First-principles data

Q: What does MACE-MPA-0 (machine-learned potential) give for TaSr$_{3}$N$_{3}$ [Cmcm]?
A: The formation enthalpy is -0.93 eV per atom.

Q: What does PBEsol give for Al$_{2}$CaGe$_{2}$ [P-3m1]?
A: The formation enthalpy is -0.41 eV per atom.

Task: estimate the MACE-MPA-0 (machine-learned potential) result for AuCdTi$_{2}$ [P2$_{1}$/m] (superlattice with 4/4 periodicity).
Answer: formation enthalpy -0.20 eV per atom

Q: What does r2SCAN+U give for VAmSrO$_{4}$ [I4mm]?
A: The formation enthalpy is -3.00 eV per atom.

Task: estimate the PET-OMat-S (machine-learned potential) result for OsBaN$_{3}$ [Pmc2$_{1}$].
Answer: formation enthalpy -0.26 eV per atom

Q: What does SOGGA give for GaAl$_{2}$InO$_{6}$ [Cm]?
A: The formation enthalpy is -2.35 eV per atom.

Task: estimate the r2SCAN result for Ti$_{4}$Sc$_{3}$Ge$_{2}$N$_{10}$ [P-1].
Answer: formation enthalpy -1.30 eV per atom

Q: What does r2SCAN+rVV10 give for MoMg$_{2}$Se$_{3}$ [P4/nmm]?
A: The formation enthalpy is -1.03 eV per atom.

Q: What does HSE06 give for Cu$_{2}$InYO$_{2}$Se$_{2}$ [P4mm] (remark: doubtful: it includes the strain energy of another functional's geometry)?
A: The formation enthalpy is -1.44 eV per atom.

Task: estimate the r2SCAN result for Ta$_{2}$Al$_{2}$Sr$_{4}$Li$_{2}$ON$_{8}$ [P2$_{1}$/c].
Answer: formation enthalpy -1.52 eV per atom

Q: What does r2SCAN give for Cu$_{2}$Zr$_{2}$Sc [P4/mbm]?
A: The formation enthalpy is -0.11 eV per atom.

Task: estimate the SOGGA result for Mo$_{2}$HfO [Cmmm] (remark: doubtful: it includes the strain energy of another functional's geometry).
Answer: formation enthalpy -0.65 eV per atom

Q: What does PBEsol give for BiAuCa [P6$_{3}$mc]?
A: The formation enthalpy is -0.72 eV per atom.

Q: What does r2SCAN give for GaPt$_{2}$LaSi [P4/nmm]?
A: The formation enthalpy is -1.15 eV per atom.

Q: What does r2SCAN give for AlAg$_{2}$BO$_{4}$ [P2$_{1}$/c]?
A: The formation enthalpy is -1.86 eV per atom.

Task: estimate the mBEEF result for Tl3PoF [Pm-3m].
Answer: formation enthalpy -0.81 eV per atom

Task: estimate the LDA result for Cu2AgSn6 [C2/m] (remark: doubtful: it includes the strain energy of another functional's geometry).
Answer: formation enthalpy 0.07 eV per atom

Task: estimate the r2SCAN result for copper barium tin sulfide (BaCu$_{2}$SnS$_{4}$) [C2].
Answer: formation enthalpy -0.94 eV per atom

Q: What does r2SCAN+rVV10 give for SrBaS$_{2}$ [P4/mmm]?
A: The formation enthalpy is -2.43 eV per atom.

Task: estimate the r2SCAN result for BiPd$_{2}$Sc [Fm-3m].
Answer: formation enthalpy -0.68 eV per atom

Q: What does PET-OMAD-S (machine-learned potential) give for W$_{2}$VCN$_{2}$ [C2]?
A: The formation enthalpy is -0.67 eV per atom.

Q: What does r2SCAN give for Fe$_{3}$Zn$_{2}$Ge [R-3m] (remark: doubtful: it includes the strain energy of another functional's geometry)?
A: The formation enthalpy is 0.15 eV per atom.

Q: What does HSE06 give for AlGaInP$_{3}$ [Cm]?
A: The formation enthalpy is -0.52 eV per atom.

Q: What does r2SCAN+U+rVV10 give for Fe$_{2}$BaKCl$_{8}$ [P-1]?
A: The formation enthalpy is -1.71 eV per atom.